rhombohedral Mg$_{3}$Ni$_{3}$MnO$_{8}$ (R$\bar{3}$m); r2SCAN+U; density 4.92 g/cm³; energy above competing phases 4 meV/atom
tetragonal LaPdGe (I4$_{1}$md); linear response in PBEsol; electron-phonon coupling λ 0.72
monoclinic MoN$_{2}$Br$_{2}$ (C2/m); r²SCAN; density 4.13 g/cm³; energy above competing phases 52 meV/atom; cohesive energy 4.03 eV/atom; states at Fermi level 0.30 per eV per atom
orthorhombic indium oxide iodide (Pmmn); an independent-particle absorption spectrum (r2SCAN+rVV10, shifted to HSE06's gap); birefringence at 589 nm 0.378; refractive index at 589 nm 2.29; theoretical height of the onset of absorption above the band gap 0.39 eV